First-principles data

- MoTiSiGe3 (space group C2): BEEF-vdW volume of the unit cell (Z = 2) 183.8 Å³
- 3C-SiC (space group F4̄3m): AM05 unit cell volume (Z = 4) 82.62 Å³, volume per atom 10.33 Å³
- Ta₂ZrCN₂ (space group P3m1): GGA-PBEsol unit cell volume (6 atoms) 66.59 Å³
- K₂HfTe₃O₁₂ (space group R3̄m): r²SCAN unit cell volume (hexagonal axes, 54 atoms) 811.1 Å³